DFT results

Ba₃ZnGe₂ [P2₁/c] / r2SCAN+rVV10 / bulk modulus B 26 GPa
YSc₂In₂N₅ [R3m] / PET-MAD-S 1.6 (machine-learned potential) / bulk modulus B 180 GPa